Simulation summary

According to HSE, GdPdSn (space group P-62m) has a volume of the conventional unit cell of 198.9 Å³ and a number of atoms in the cell of 9.
At the SCAN level, α-Sn (space group Fd-3m) shows a volume of the conventional unit cell (8 atoms) of 280.0 Å³.